Calculated properties

Na2LiSb (F-43m) / TASK / effective mass of electrons: 0.32 m₀
Fr2Zr(PO4)2 (P-3m1, no. 164) / r2SCAN / effective mass of electrons: 1.40 m₀